{"compound": "SrMg2Ga2N4", "space_group": "Cm", "method": "a search for surface states (r2SCAN)", "remark": "a learned potential puts a cut that couldn't be used 0.44 J/m² lower", "computed in-gap extent of unoccupied surface states below the bulk CBM [eV]": 0.42, "computed extent of occupied surface states into the band gap [eV]": 0.26}
{"compound": "Cd2 Se3 Zn1", "space_group": "Imm2", "method": "a search for surface states (r2SCAN+rVV10)", "remark": "may differ on a face or cut of like energy", "computed in-gap extent of unoccupied surface states below the bulk CBM [eV]": 0.00, "computed extent of occupied surface states into the band gap [eV]": 0.09, "computed combined extension of occupied and unoccupied surface states into the gap [eV]": 0.09}